DFT results

At the r2SCAN+SOC level, conduction-band electrons in SrCaZnAs2 [Cmc2_1] (remark: The undoped crystal's own electrons and holes change the coefficient by 10 μV/K or more up to 10¹⁸ per cm³ at 900 K, and the second set's often at heavier doping and lower temperature too. Those values hang on the gap, and on giving electrons and holes the same relaxation time. r2SCAN usually makes a gap too narrow. HSE06 gives these bands a gap of 1.24 eV) shows a thermopower at 600 K for a doping level of 1e+18 cm⁻³ of -496 μV/K, a thermopower at 600 K for a doping level of 1e+19 cm⁻³ of -301 μV/K and a thermopower at 600 K for a doping level of 1e+20 cm⁻³ of -131 μV/K.
According to r2SCAN+SOC, conduction-band electrons in ordered Hg0.5Zn0.5Te [I-42d] (remark: The undoped crystal's own electrons and holes change the coefficient by 10 μV/K or more up to 10¹⁸ per cm³ at 900 K, and the second set's often at heavier doping and lower temperature too. Those values hang on the gap, and on giving electrons and holes the same relaxation time. r2SCAN usually makes a gap too narrow. HSE06 gives these bands a gap of 0.79 eV) has a thermopower at 600 K for a doping level of 1e+18 cm⁻³ of -206 μV/K and a thermopower at 600 K for a doping level of 1e+19 cm⁻³ of -84 μV/K.
According to HSE06+SOC, conduction-band electrons in TlC3H2Se [P-1] has a thermopower at 600 K for a doping level of 1e+18 cm⁻³ of -589 μV/K, a thermopower at 600 K for a doping level of 1e+19 cm⁻³ of -394 μV/K, a thermopower at 600 K for a doping level of 1e+20 cm⁻³ of -222 μV/K and a thermopower at 600 K for a doping level of 1e+21 cm⁻³ of -97 μV/K.
According to HSE06+SOC, holes in Ge5As2Te8 [P-3m1] has a thermopower at 600 K for a doping level of 1e+21 cm⁻³ of 56 μV/K.
According to r2SCAN+SOC, electrons in CdGa4Sb4S [R3m] (remark: The undoped crystal's own electrons and holes change the coefficient by 10 μV/K or more up to 10¹⁸ per cm³ at 600 K and up to 10¹⁹ at 900 K, and the second set's often at heavier doping and lower temperature too. Those values hang on the gap, and on giving electrons and holes the same relaxation time. r2SCAN usually makes a gap too narrow. HSE06 gives these bands a gap of 0.55 eV) has a thermopower at 600 K for a doping level of 1e+18 cm⁻³ of -206 μV/K, a thermopower at 600 K for a doping level of 1e+19 cm⁻³ of -128 μV/K and a thermopower at 600 K for a doping level of 1e+20 cm⁻³ of -104 μV/K.
According to r2SCAN+SOC, holes in Ba3SrNb2O9 [P-3m1] has a thermopower at 600 K for a doping level of 1e+18 cm⁻³ of 834 μV/K, a thermopower at 600 K for a doping level of 1e+19 cm⁻³ of 636 μV/K, a thermopower at 600 K for a doping level of 1e+20 cm⁻³ of 438 μV/K and a thermopower at 600 K for a doping level of 1e+21 cm⁻³ of 242 μV/K.
According to HSE06+SOC, holes in YTaO4 [P2_1/c] has a thermopower at 600 K for a doping level of 1e+18 cm⁻³ of 819 μV/K, a thermopower at 600 K for a doping level of 1e+19 cm⁻³ of 621 μV/K, a thermopower at 600 K for a doping level of 1e+20 cm⁻³ of 424 μV/K and a thermopower at 600 K for a doping level of 1e+21 cm⁻³ of 234 μV/K.
At the HSE06+SOC level, conduction-band electrons in NH6AsO4 [I-42d] shows a thermopower at 600 K for a doping level of 1e+18 cm⁻³ of -500 μV/K, a thermopower at 600 K for a doping level of 1e+19 cm⁻³ of -304 μV/K and a thermopower at 600 K for a doping level of 1e+20 cm⁻³ of -129 μV/K.
According to r2SCAN+SOC, holes in NaCl-type BaSe has a thermopower at 600 K for a doping level of 1e+18 cm⁻³ of 669 μV/K, a thermopower at 600 K for a doping level of 1e+19 cm⁻³ of 472 μV/K, a thermopower at 600 K for a doping level of 1e+20 cm⁻³ of 284 μV/K and a thermopower at 600 K for a doping level of 1e+21 cm⁻³ of 142 μV/K.
According to HSE06+SOC, holes in 1T-HfS2 has a thermopower at 600 K for a doping level of 1e+18 cm⁻³ of 651 μV/K, a thermopower at 600 K for a doping level of 1e+19 cm⁻³ of 453 μV/K, a thermopower at 600 K for a doping level of 1e+20 cm⁻³ of 257 μV/K and a thermopower at 600 K for a doping level of 1e+21 cm⁻³ of 93 μV/K.
At the HSE06+SOC level, holes in CaAgAsO4 [Cmcm] shows a thermopower at 600 K for a doping level of 1e+18 cm⁻³ of 765 μV/K, a thermopower at 600 K for a doping level of 1e+19 cm⁻³ of 567 μV/K, a thermopower at 600 K for a doping level of 1e+20 cm⁻³ of 370 μV/K and a thermopower at 600 K for a doping level of 1e+21 cm⁻³ of 181 μV/K.
According to r2SCAN+SOC, holes in SbSe [Imm2] (remark: The undoped crystal's own electrons and holes change the coefficient by 10 μV/K or more up to 10²⁰ per cm³ at 300 K, up to 10²⁰ at 600 K and up to 10²⁰ at 900 K, and the second set's often at heavier doping and lower temperature too. Those values, of which some even have their sign reversed, hang on the overlap, and on giving electrons and holes the same relaxation time. r2SCAN can close a real gap. HSE06 gives these bands a gap of 0.02 eV) has a thermopower at 600 K for a doping level of 1e+18 cm⁻³ of 5 μV/K, a thermopower at 600 K for a doping level of 1e+19 cm⁻³ of 22 μV/K, a thermopower at 600 K for a doping level of 1e+20 cm⁻³ of 122 μV/K and a thermopower at 600 K for a doping level of 1e+21 cm⁻³ of 77 μV/K.
At the r2SCAN+SOC level, holes in Ag3BiCd2O6 [C2/m] (remark: The undoped crystal's own electrons and holes change the coefficient by 10 μV/K or more up to 10²¹ per cm³ at 300 K, up to 10²¹ at 600 K and up to 10²¹ at 900 K, and the second set's often at heavier doping and lower temperature too. Those values, of which some even have their sign reversed, hang on the overlap, and on giving electrons and holes the same relaxation time. r2SCAN can close a real gap. HSE06 gives these bands a gap of 0.76 eV) shows a thermopower at 600 K for a doping level of 1e+18 cm⁻³ of -3 μV/K, a thermopower at 600 K for a doping level of 1e+19 cm⁻³ of 2 μV/K, a thermopower at 600 K for a doping level of 1e+20 cm⁻³ of 47 μV/K and a thermopower at 600 K for a doping level of 1e+21 cm⁻³ of 153 μV/K.
According to r2SCAN+SOC, conduction-band electrons in Ga2AlSb3 [I-4m2] (remark: The undoped crystal's own electrons and holes change the coefficient by 10 μV/K or more up to 10¹⁸ per cm³ at 900 K, and the second set's often at heavier doping and lower temperature too. Those values hang on the gap, and on giving electrons and holes the same relaxation time. r2SCAN usually makes a gap too narrow. HSE06 gives these bands a gap of 0.96 eV) has a thermopower at 600 K for a doping level of 1e+18 cm⁻³ of -526 μV/K, a thermopower at 600 K for a doping level of 1e+19 cm⁻³ of -338 μV/K, a thermopower at 600 K for a doping level of 1e+20 cm⁻³ of -164 μV/K and a thermopower at 600 K for a doping level of 1e+21 cm⁻³ of -61 μV/K.
According to HSE06+SOC, electrons in InNbO4 [P2/c] has a thermopower at 600 K for a doping level of 1e+18 cm⁻³ of -739 μV/K, a thermopower at 600 K for a doping level of 1e+19 cm⁻³ of -541 μV/K, a thermopower at 600 K for a doping level of 1e+20 cm⁻³ of -346 μV/K and a thermopower at 600 K for a doping level of 1e+21 cm⁻³ of -166 μV/K.
At the r2SCAN+SOC level, holes in MgP2 [P43212] shows a thermopower at 600 K for a doping level of 1e+18 cm⁻³ of 741 μV/K, a thermopower at 600 K for a doping level of 1e+19 cm⁻³ of 543 μV/K, a thermopower at 600 K for a doping level of 1e+20 cm⁻³ of 346 μV/K and a thermopower at 600 K for a doping level of 1e+21 cm⁻³ of 155 μV/K.
According to r2SCAN+SOC, holes in La6MgSn2S14 [P3] has a thermopower at 600 K for a doping level of 1e+18 cm⁻³ of 608 μV/K, a thermopower at 600 K for a doping level of 1e+19 cm⁻³ of 411 μV/K, a thermopower at 600 K for a doping level of 1e+20 cm⁻³ of 227 μV/K and a thermopower at 600 K for a doping level of 1e+21 cm⁻³ of 91 μV/K.
According to HSE06+SOC, conduction-band electrons in Ge2Ta2O7 [Cmc2_1] has a thermopower at 600 K for a doping level of 1e+18 cm⁻³ of -590 μV/K, a thermopower at 600 K for a doping level of 1e+19 cm⁻³ of -393 μV/K, a thermopower at 600 K for a doping level of 1e+20 cm⁻³ of -202 μV/K and a thermopower at 600 K for a doping level of 1e+21 cm⁻³ of -69 μV/K.
According to r2SCAN+SOC, holes in C6H6CdINO3 [P-1] (remark: The holes are so heavy that they may hop rather than move in bands, which the calculation assumes) has a thermopower at 600 K for a doping level of 1e+18 cm⁻³ of 747 μV/K, a thermopower at 600 K for a doping level of 1e+19 cm⁻³ of 548 μV/K, a thermopower at 600 K for a doping level of 1e+20 cm⁻³ of 349 μV/K and a thermopower at 600 K for a doping level of 1e+21 cm⁻³ of 142 μV/K.
At the HSE06+SOC level, holes in Ba3Pt2ZrO9 [P63/mmc] shows a thermopower at 600 K for a doping level of 1e+18 cm⁻³ of 770 μV/K, a thermopower at 600 K for a doping level of 1e+19 cm⁻³ of 571 μV/K, a thermopower at 600 K for a doping level of 1e+20 cm⁻³ of 373 μV/K and a thermopower at 600 K for a doping level of 1e+21 cm⁻³ of 178 μV/K.
At the HSE06+SOC level, conduction-band electrons in LiGa(NH2)4 [P2_1] shows a thermopower at 600 K for a doping level of 1e+18 cm⁻³ of -487 μV/K, a thermopower at 600 K for a doping level of 1e+19 cm⁻³ of -292 μV/K and a thermopower at 600 K for a doping level of 1e+20 cm⁻³ of -120 μV/K.
At the r2SCAN+SOC level, electrons in PtBe5 [F-43m] (remark: The undoped crystal's own electrons and holes change the coefficient by 10 μV/K or more up to 10¹⁹ per cm³ at 300 K, up to 10²⁰ at 600 K and up to 10²¹ at 900 K, and the second set's often at heavier doping and lower temperature too. Those values, of which some even have their sign reversed, hang on the gap, and on giving electrons and holes the same relaxation time. HSE06 gives these bands a gap of 0.31 eV) shows a thermopower at 600 K for a doping level of 1e+18 cm⁻³ of 93 μV/K, a thermopower at 600 K for a doping level of 1e+19 cm⁻³ of 75 μV/K, a thermopower at 600 K for a doping level of 1e+20 cm⁻³ of -98 μV/K and a thermopower at 600 K for a doping level of 1e+21 cm⁻³ of -132 μV/K.
At the r2SCAN+SOC level, electrons in Cu2SiSe3 [Cmc21] (remark: The undoped crystal's own electrons and holes change the coefficient by 10 μV/K or more up to 10¹⁸ per cm³ at 900 K, and the second set's often at heavier doping and lower temperature too. Those values hang on the gap, and on giving electrons and holes the same relaxation time. r2SCAN usually makes a gap too narrow. HSE06 gives these bands a gap of 1.68 eV) shows a thermopower at 600 K for a doping level of 1e+18 cm⁻³ of -496 μV/K, a thermopower at 600 K for a doping level of 1e+19 cm⁻³ of -318 μV/K, a thermopower at 600 K for a doping level of 1e+20 cm⁻³ of -191 μV/K and a thermopower at 600 K for a doping level of 1e+21 cm⁻³ of -74 μV/K.
At the HSE06+SOC level, holes in Cu2CdSiTe2S2 [C2] shows a thermopower at 600 K for a doping level of 1e+18 cm⁻³ of 553 μV/K, a thermopower at 600 K for a doping level of 1e+19 cm⁻³ of 361 μV/K, a thermopower at 600 K for a doping level of 1e+20 cm⁻³ of 205 μV/K and a thermopower at 600 K for a doping level of 1e+21 cm⁻³ of 114 μV/K.